{"formula": "AuPtTe3", "sg": "P2_1/m", "xc": "r2SCAN+rVV10", "states at Fermi level with spin-orbit coupling [per eV per atom]": 0.34}
{"formula": "VRhPdAu", "sg": "P4mm", "xc": "r²SCAN", "states at Fermi level with spin-orbit coupling [per eV per atom]": 0.67}
{"formula": "Mo5Ta3", "sg": "P2/m", "xc": "r²SCAN", "states at Fermi level with spin-orbit coupling [per eV per atom]": 0.48}
{"formula": "Mo2Nb6Ta", "sg": "C2/m", "xc": "r²SCAN", "states at Fermi level with spin-orbit coupling [per eV per atom]": 1.02}
{"formula": "Au2CaBa", "sg": "P6_3/mmc", "xc": "r²SCAN", "states at Fermi level with spin-orbit coupling [per eV per atom]": 0.45}
{"formula": "BiUSb", "sg": "P4/nmm", "xc": "r2SCAN+rVV10", "states at Fermi level with spin-orbit coupling [per eV per atom]": 0.58}
{"formula": "Th6BS5", "sg": "C2/m", "xc": "r²SCAN", "states at Fermi level with spin-orbit coupling [per eV per atom]": 0.58}
{"formula": "Ir6Zr5Mg", "sg": "Immm", "xc": "r²SCAN", "states at Fermi level with spin-orbit coupling [per eV per atom]": 0.62, "cohesive energy with spin-orbit coupling [eV/atom]": 6.51}
{"formula": "PtRh5Mg2B2", "sg": "P4/mbm", "xc": "r²SCAN", "states at Fermi level with spin-orbit coupling [per eV per atom]": 0.69, "cohesive energy with spin-orbit coupling [eV/atom]": 5.21}
{"formula": "RhFeTi2Sb2", "sg": "R3m", "xc": "r²SCAN", "states at Fermi level with spin-orbit coupling [per eV per atom]": 0.34}
{"formula": "ZnAgHf", "sg": "P-6m2", "xc": "r²SCAN", "states at Fermi level with spin-orbit coupling [per eV per atom]": 0.53}
{"formula": "Sn2Pt5Y", "sg": "Immm", "xc": "r²SCAN", "states at Fermi level with spin-orbit coupling [per eV per atom]": 0.32}
{"formula": "L21 SnPd2Tb", "xc": "r²SCAN", "states at Fermi level with spin-orbit coupling [per eV per atom]": 0.49}
{"formula": "Sr8P5Te", "sg": "I-4", "xc": "r2SCAN+rVV10", "states at Fermi level with spin-orbit coupling [per eV per atom]": 0.58}
{"formula": "V5PtTe12", "sg": "Cm", "xc": "r2SCAN+rVV10", "states at Fermi level with spin-orbit coupling [per eV per atom]": 0.44}
{"formula": "V2Hf4C3S3", "sg": "C2/c", "xc": "r²SCAN", "states at Fermi level with spin-orbit coupling [per eV per atom]": 0.27, "cohesive energy with spin-orbit coupling [eV/atom]": 6.65}
{"formula": "SnAuTe", "sg": "P2_13", "xc": "r2SCAN+rVV10", "states at Fermi level with spin-orbit coupling [per eV per atom]": 0.35}
{"formula": "PtMgBiO6", "sg": "P4_2nm", "xc": "r²SCAN", "states at Fermi level with spin-orbit coupling [per eV per atom]": 0.20}
{"formula": "PtRh6Co", "sg": "P4/mmm", "xc": "r²SCAN", "states at Fermi level with spin-orbit coupling [per eV per atom]": 1.08, "cohesive energy with spin-orbit coupling [eV/atom]": 5.17}
{"formula": "Cu2NiSbS4", "sg": "I-42m", "xc": "r²SCAN", "states at Fermi level with spin-orbit coupling [per eV per atom]": 0.31}
{"formula": "ReWTi", "sg": "Cmcm", "xc": "r²SCAN", "states at Fermi level with spin-orbit coupling [per eV per atom]": 0.39}
{"formula": "FeZrHf", "sg": "C2/m", "xc": "r²SCAN", "states at Fermi level with spin-orbit coupling [per eV per atom]": 0.73, "cohesive energy with spin-orbit coupling [eV/atom]": 5.41}
{"formula": "AgZnSb", "sg": "Aem2", "xc": "r²SCAN", "states at Fermi level with spin-orbit coupling [per eV per atom]": 0.06}
{"formula": "ReZnSr2O6", "sg": "I4/m", "xc": "r²SCAN", "states at Fermi level with spin-orbit coupling [per eV per atom]": 0.24}
{"formula": "V2Ac3N6", "sg": "I4/mmm", "xc": "r²SCAN", "states at Fermi level with spin-orbit coupling [per eV per atom]": 0.23}
{"formula": "BiLa6As3P2", "sg": "C2/m", "xc": "r2SCAN+rVV10", "states at Fermi level with spin-orbit coupling [per eV per atom]": 0.08}
{"formula": "PtSr4I4", "sg": "C2/m", "xc": "r2SCAN+rVV10", "states at Fermi level with spin-orbit coupling [per eV per atom]": 0.28}
{"formula": "ScWFe4", "sg": "F-43m", "xc": "r²SCAN", "states at Fermi level with spin-orbit coupling [per eV per atom]": 0.80, "cohesive energy with spin-orbit coupling [eV/atom]": 4.93}
{"formula": "BiPdBaSb", "sg": "Cmcm", "xc": "r2SCAN+rVV10", "states at Fermi level with spin-orbit coupling [per eV per atom]": 0.31}
{"formula": "ZnPd9Hf2", "sg": "P4/mmm", "xc": "r²SCAN", "states at Fermi level with spin-orbit coupling [per eV per atom]": 0.49}
{"formula": "Pd2AuBi2", "sg": "C2/m", "xc": "r²SCAN", "states at Fermi level with spin-orbit coupling [per eV per atom]": 0.44}
{"formula": "PdNiSb6", "sg": "C2/m", "xc": "r2SCAN+rVV10", "states at Fermi level with spin-orbit coupling [per eV per atom]": 0.59}